C17H13AgClN3O4S [No. 2] by r2SCAN+rVV10 -> elastic stiffness C44 9.4 GPa, elastic stiffness C55 16.4 GPa, elastic stiffness C66 6.2 GPa, elastic stiffness C14 4.5 GPa, elastic stiffness C15 -7.0 GPa, elastic stiffness C16 -3.6 GPa
YZnPO [R-3m] by DD-RSH-CAM -> computed E_g (direct) 2.347 eV
manganese palladium antimonide (MnPd5Sb) [No. 123] by r2SCAN -> elastic stiffness C11 197 GPa, elastic stiffness C12 113 GPa, elastic stiffness C13 130 GPa, elastic stiffness C33 195 GPa, elastic stiffness C44 77.1 GPa, elastic stiffness C66 65.7 GPa
intermetallic Co3Pt2PdNi2 [No. 47], under uniaxial strain of +1.2% in the [001] direction by PBEsol -> magnetization M 1.02 Bohr magnetons per atom
intermetallic TiAg2Al [No. 123] by PET-OMat-S (machine-learned potential) -> lowest ω_opt(Γ) (< 0 if imaginary) 82.30 cm^-1
monoclinic ZrO2 [No. 14], Ga dopant on a Zr site, in the growth environment that most promotes this defect by r2SCAN with HSE06 band edges (remark: further charges may be stable) -> defect formation energy at the valence band maximum (q = +1) 1.60 eV, defect formation energy at the valence band maximum (q = -1) 3.62 eV
anti-CdCl2-type Cs2O by r2SCAN+SOC -> magnitude of the valence-band spin splitting 0.00 meV, valence-band spin-splitting strength α_v 0.00 eV Å, conduction-band spin splitting Δ_c 0.00 meV, linear spin-splitting coefficient of the conduction band 0.00 eV Å
magnesium zirconium oxide (MgZr2O5) [No. 63], (100) face by r2SCAN -> surface energy per unit area 1.04 J m⁻²
Zr2PdCu [P4/mmm] by HSE06 -> ΔE_f -0.38 eV/atom
calcium lanthanum rhodium germanide (CaLaRhGe2) [No. 12] by r2SCAN -> electronic density of states at the Fermi level N(E_F) 0.54 per eV per atom
gallium aluminum oxide (GaAl3O6) [No. 2], n-type carriers by r2SCAN+SOC -> Seebeck coefficient (1e+18 cm⁻³ doping, 600 K) -459 uV/K, Seebeck coefficient (1e+19 cm⁻³ doping, 600 K) -265 uV/K, Seebeck coefficient (1e+20 cm⁻³ doping, 600 K) -101 uV/K
intermetallic Au3Ag2 [No. 12], biaxial ε_∥ = +1.2%, (001) plane by r2SCAN+rVV10 -> DOS within ~0.2 eV of E_F 0.248 states/eV per atom, energy relative to the unstrained structure 1.661 meV/atom, mean in-plane stress (negative in compression) 1.318 GPa